First-principles data

AlGaMo$_4$C$_2$ (P$\bar{6}$m2, #187) by DFT (r2SCAN) => energy above hull 58 meV/atom, cohesive energy 5.67 eV/atom, states at Fermi level 0.54 per eV per atom, unenhanced Sommerfeld coefficient 10.16 mJ/(mol K²), density 7.92 g/cm³
Al$_7$Pd$_{16}$Y$_6$ (Fm$\bar{3}$m, #225) by DFT (r2SCAN) => energy above hull 4 meV/atom, cohesive energy 4.94 eV/atom, states at Fermi level 0.58 per eV per atom, unenhanced Sommerfeld coefficient 39.7 mJ/(mol K²), density 8.01 g/cm³
RhRuHfMg (F$\bar{4}$3m, #216) by DFT (r2SCAN) => energy above hull 56 meV/atom, cohesive energy 5.61 eV/atom, states at Fermi level 0.55 per eV per atom, unenhanced Sommerfeld coefficient 5.20 mJ/(mol K²), density 10.68 g/cm³, formation energy with spin-orbit coupling -0.660 eV/atom
SnCu$_5$Y$_{12}$ (Immm, #71) by DFT (r2SCAN) => energy above hull 17 meV/atom, cohesive energy 4.26 eV/atom, states at Fermi level 0.72 per eV per atom, unenhanced Sommerfeld coefficient 30.4 mJ/(mol K²), density 5.34 g/cm³, formation energy with spin-orbit coupling -0.246 eV/atom
FeRuRh4 (Pmmm) by DFT (r2SCAN) => energy above hull 78 meV/atom, cohesive energy 5.46 eV/atom, states at Fermi level 1.04 per eV per atom, unenhanced Sommerfeld coefficient 14.70 mJ/(mol K²), density 11.65 g/cm³
Zr4CoN2 (Cmcm) by DFT (r2SCAN) => energy above hull 1 meV/atom, cohesive energy 6.54 eV/atom, states at Fermi level 0.42 per eV per atom, unenhanced Sommerfeld coefficient 6.93 mJ/(mol K²), density 7.14 g/cm³
Ga$_5$CuPd$_6$ (P2/m, #10) by DFT (r2SCAN) => energy above hull 68 meV/atom, cohesive energy 4.09 eV/atom, states at Fermi level 0.35 per eV per atom, unenhanced Sommerfeld coefficient 10.0 mJ/(mol K²), density 10.21 g/cm³
CuZn2GaSe4 (R3m) by DFT (r2SCAN) => energy above hull 107 meV/atom, cohesive energy 3.08 eV/atom, states at Fermi level 0.25 per eV per atom, unenhanced Sommerfeld coefficient 4.64 mJ/(mol K²), density 5.30 g/cm³